DFT results

ordered Zr0.5Ti0.5O2 in Cmmm, +1.5% axial strain in the [010] direction
functional: PBEsol
a: 6.650 Å
unit cell dimension b: 6.807 Å
length of lattice vector c: 3.095 Å
density: 4.815 g/cm³
avg. NN distance rNN: 1.989 Å
shortest Ti–X distance (X in the first shell): 1.958 Å
experiment: unstrained Zr0.5Ti0.5O2 (orthorhombic, Pbcn): density = 5.06 g/cm³

BrClF2Pb2 in P4/nmm
functional: r2SCAN+rVV10
mean atomic volume: 21 Å³ per atom